Simulation summary

We ran r2SCAN on monoclinic C₃Hf₄S₃V₂ [#15] and found that its magnitude of ms(V) with SOC is 1.09 μB. When rhombohedral O₂₄P₆Sb₃Ti [#146] is calculated with r²SCAN+U, the splitting between the top valence band and the next same-spin band is 2.87 eV. When Ti2RuPd [P4/mmm] is calculated with r2SCAN, the resistivity–mean free path product along the worst axis is 8.78 ×10⁻¹⁶ Ω m². When rhombohedral BiS₃Sc [#161] is calculated with r²SCAN+rVV10, the K0 is 68 GPa. When Sc substituting for Mg in Rb2NaMgF6 [Fm-3m] (1 in 4) is calculated with PET-OMAD-S (machine-learned potential), the substitutional energy is -6.8 eV. When a (010) slab of orthorhombic MgS₃Zn₂ [#36] is calculated with r2SCAN, the specific surface energy is 0.5 J/m2. We ran r2SCAN on Au2TiSn [P4/mmm] and found that its ΔEf is -0.2 eV/atom. We ran HSE06 on BaPtInSn2 [Imm2] (-0.8% biaxial strain in the (001) plane) and found that its DOS within ~0.2 eV of EF is 0.338 states/eV per atom, its energy relative to the unstrained structure is 0.834 meV per atom and its avg. in-plane stress (+ = tension) is -0.680 GPa. When SnIrSe [P21/c] (at 600 K) is calculated with r2SCAN, the wavenumber below which modes carry 50% of the heat in a polycrystal with 100 nm grains is 70 cm-1 and the wavenumber below which modes carry 90% of the heat in a polycrystal with 100 nm grains is 125 cm-1. We ran r2SCAN on monoclinic La₂Ni₂Sn [#15] and found that its ΔEf is -0.5 eV/atom. We ran r2SCAN on monoclinic CuMoPt₄ [#12] and found that its imaginary part of the dielectric constant due to interband transitions at 3 eV is 18 and its imaginary part of the dielectric constant due to interband transitions at 5 eV is 6.6. We ran HSEsol on rhombohedral Ge [#166] (remark: doubtful) and found that its calculated energy band gap is 0.0 eV. When L12 TiAl3 [Pm-3m] (-1% uniaxial strain along [110]) is calculated with HSE06, the atomic volume is 15 Å^3/atom. When Ti8Zn3Pt [C2/m] is calculated with SOGGA, the DOS within ~0.4 eV of EF is 0.796 states/eV per atom and the energy of mixing ΔE_mix (reference states: Ti₂Pt and Ti₂Zn, both in space group I4/mmm) is -1.914 meV per atom. When tetragonal CaGe₂PdZn [#119] is calculated with r2SCAN, the imaginary part of the dielectric constant due to interband transitions at 0.5 eV is 27, the imaginary part of the dielectric constant due to interband transitions at 0.75 eV is 32, the imaginary part of the dielectric constant due to interband transitions at 1 eV is 24, the imaginary part of the dielectric constant due to interband transitions at 1.25 eV is 14, the imaginary part of the dielectric constant due to interband transitions at 1.5 eV is 11 and the imaginary part of the dielectric constant due to interband transitions at 2 eV is 14. We ran r2SCAN on triclinic Ag₃Al₄Zn₄ [#2] and found that its small-sphere absorption in water over the 400–700 nm range is 9.5 μm²/μm³ and its small-sphere absorption in water over the 700–1350 nm range is 1.6 μm²/μm³. We ran r2SCAN on the point defect Vac_Ti× in alpha-C₂SiTi₃ (site 4f at 1/3 2/3 0.13, Ti-rich) and found that its formation energy before relaxation is 5.66 eV. We ran HSE06 on C in place of N at the interface of Pt(311) on GaN(10-10) (2.02×10¹⁴ per cm²) (remark: this method puts another site lower; an idealized interface; the same calculation in r2SCAN failed its lab check on Si and Ge) and found that its barrier height for electrons (ΦB,n) is 2.14 eV and its valence-band Schottky barrier is 1.05 eV. When tetragonal O₄PtSn [#109] is calculated with r²SCAN + spin-orbit coupling (remark: The undoped crystal's own electrons and holes change the coefficient by 10 μV/K or more up to 10¹⁸ per cm³ at 900 K, and the second set's often at heavier doping and lower temperature too. Those values hang on the gap, and on giving electrons and holes the same relaxation time. r2SCAN usually makes a gap too narrow. HSE06 gives these bands a gap of 2.63 eV), the intrinsic S at T = 900 K (DOS scattering model) is -706 μV K⁻¹. We ran r2SCAN on orthorhombic B₄Ta₃Ti₃ [#38] and found that its plasma frequency ωp is 4.21 eV, its Fermi-surface rms average of vF is 3.21 ×10⁵ m/s, its electrical resistivity times electron MFP is 9.58 ×10⁻¹⁶ Ω m², its plasma frequency along the direction where it is lowest is 3.95 eV, its largest principal value of ωp is 4.64 eV and its resistivity scaling figure of merit ρλ for the best axis is 7.47 ×10⁻¹⁶ Ω m². When monoclinic Al₂O₃ [#12] (at 600 K) is calculated with r2SCAN, the phononic part of the thermal conductivity is 7.1 W/m-K, the phonon thermal conductivity of the isotopically pure crystal is 7.1 W/m-K, the polycrystalline lattice thermal conductivity (100 nm grain size) is 5.5 W/m-K, the thermal diffusivity due to phonons is 2.1 mm²/s, the isochoric heat capacity per unit volume is 3.31 MJ/(m³ K) and the heat-capacity-weighted anharmonic linewidth-to-frequency ratio in percent is 4.6. We ran GW (G0W0@r²SCAN) on rhombohedral Ba₄O₆Pt [#167] and found that its calculated energy band gap is 3.7 eV. We ran r²SCAN+rVV10 on monoclinic Nb₂RhSe₆ [#12] and found that its mean Bader basin volume V_Bader of Rh is 18.2 Å3, its mean Bader basin volume V_Bader of Nb is 12.8 Å3 and its mean Bader basin volume V_Bader of Se is 25.5 Å3. When monoclinic AgO₅Se₂ [#15] is calculated with optPBE-vdW, the atomic volume is 16 Å^3/atom.